First-principles data

Formula & Space group & System & Method & Remark & Result \\
\hline
Ta2O5(100) (C2/c) on PbTe(111) (Fm-3m) & - & - & r2SCAN+rVV10 with HSE06 band edges & - & ΔEv (Ta2O5 relative to PbTe) -4.15 eV \\
copper hafnium telluride (Cu2HfTe3) & #12 & temperature: 300 K & DFT-r2SCAN & - & cubic anharmonic force as a percentage of the harmonic force at classical thermal displacements 20; percentage share of four-phonon interactions in the scattering of heat-conducting phonons 7; tunnelling contribution as a percentage of thermal conductivity 4 \\
baddeleyite (ZrO2) & - & nearest-neighbor Mg(Zr)–N(O) pair & PBE0 & - & (3+/2+) thermodynamic transition level above the valence band edge 1.79 eV; (2+/+) thermodynamic transition level above the valence band edge 2.52 eV; (+/0) thermodynamic transition level above the valence band edge 2.75 eV; (0/3−) thermodynamic transition level above the valence band edge 2.91 eV \\
AlBS3 & #36 & - & r2SCAN+rVV10 shifted to the HSE06 gap & - & optical absorption edge at 1 μm⁻¹ (direct transitions only) 3.66 eV; calculated blueshift of the absorption onset from the bandgap 0.45 eV; optical absorption edge at 10 μm⁻¹ (direct transitions only) 4.98 eV; direct absorption coefficient at 589 nm 0.00 per μm; theoretical maximum power conversion efficiency of a 0.5 μm thick solar cell from direct absorption 0.7 % \\
CaPd5Sn & P4/mmm & - & DFT-r2SCAN & metallic, and in good metals electrons carry most of the heat & Pugh's ratio B/G 3.29; speed of sound (longitudinal) 4.25 km s⁻¹; shear sound velocity 1.98 km s⁻¹; average sound speed v_avg 2.23 km s⁻¹; Debye temperature 253 K; amorphous limit of the lattice thermal conductivity 0.67 W/(m K) \\
indium tantalum oxide (InTaO4) & #60 & - & r2SCAN shifted to the HSE06 gap & - & n∞ 2.12; high-frequency dielectric constant 4.48; RI at 589 nm 2.17; optical anisotropy Δn in the long-wavelength limit 0.012; birefringence at a wavelength of 589 nm 0.020; Vd 30 \\
Ca-La-Zn compound Ca2LaZn6 & #191 & - & DFT-r2SCAN & metallic, and in good metals electrons carry most of the heat & Pugh's ratio B/G 2.32; speed of sound (longitudinal) 3.91 km s⁻¹; shear sound velocity 2.05 km s⁻¹; average sound speed v_avg 2.29 km s⁻¹; Debye temperature 243 K; amorphous limit of the lattice thermal conductivity 0.56 W/(m K) \\
strontium magnesium silicide (SrMgSi2) & #62 & - & DFT-r2SCAN & - & phonon cut-off frequency ν_max 435 cm-1; mean phonon frequency 209 cm-1; Debye characteristic temperature from the first moment of the phonon spectrum 400 K; width of the widest forbidden frequency range between phonon bands 38 cm-1; ZPE 38.8 meV/atom; cV(298 K) 0.539 kJ/(kg K) \\
Mn-Rh-Au-Ga compound MnRh4AuGa2 & #123 & - & DFT-r2SCAN & - & Mn magnetic moment 3.86 μB; Rh magnetic moment 0.41 μB; Au magnetic moment 0.08 μB \\
TiMo2Se4S2 & P3m1 & - & r2SCAN+rVV10 & - & absorption cross section per unit volume of a small sphere in water from 400 to 700 nm 6.1 μm²/μm³; absorption cross section per unit volume of a small sphere in water from 700 to 1350 nm 1.3 μm²/μm³ \\
ordered BaTe0.5S0.5 & #166 & - & r2SCAN+rVV10 shifted to the HSE06 gap & - & calculated blueshift of the absorption onset from the bandgap 0.37 eV; optical absorption edge at 10 μm⁻¹ (direct transitions only) 3.02 eV; direct absorption coefficient at 589 nm 0.00 per μm; theoretical maximum power conversion efficiency of a 0.5 μm thick solar cell from direct absorption 7.3 % \\
Cu2In2Se3S & #5 & V(Cu), under the most favorable growth conditions for the defect & r2SCAN with HSE06 band edges & - & formation energy (EF = Eg/2) 0.17 eV \\
beta-Cr2N & P-31m & - & DFT-r2SCAN & - & density of states within about 0.4 eV of the Fermi energy 1.023 states/eV per atom \\
cesium lithium vanadium sulfide (Cs2LiVS4) & #70 & temperature: 300 K & r2SCAN+rVV10 & - & lattice thermal conductivity along the a axis within a single 100 nm grain 0.82 W/(m K); κL along b in a single 100 nm grain 0.34 W/(m K); c-axis κph within one 100 nm crystallite 0.34 W/(m K) \\
vanadium oxide (V2O5) & #9 & F(O), site 4a: 0.39 0.24 0.61 & DFT-HSE06 & further charges may be stable & (+/0) thermodynamic transition level above the valence band edge 2.35 eV; (+/0) thermodynamic transition level below the conduction band edge 0.62 eV \\
ordered Mg0.5Zn0.5Te & #160 & - & DFT-r2SCAN & - & powder SHG coefficient 24.5 pm/V; largest nonlinear optical coefficient d with fundamental and second harmonic polarised in the same direction 35.4 pm/V; Miller's ratio 0.162 pm/V \\